{"formula": "melt-quenched amorphous iron-cobalt-tantalum-boron (56 at.% Fe, 20 at.% Co, 8 at.% Ta and 16 at.% B)", "xc": "r2SCAN meta-GGA", "remark": "a learned potential made the glass", "vibrational entropy at 300 K [k_B per atom]": 3.21, "zero-point energy [meV/atom]": 44.9}
{"formula": "monoclinic Pd2Pt3Cu", "sg": "C2/c, monoclinic", "xc": "r2SCAN meta-GGA", "energy above hull [meV/atom]": 21, "cohesive energy [eV/atom]": 4.93, "states at Fermi level [per eV per atom]": 1.29, "unenhanced Sommerfeld coefficient [mJ/(mol K²)]": 18.24, "density [g/cm³]": 16.35, "formation energy with spin-orbit coupling [eV/atom]": -0.079}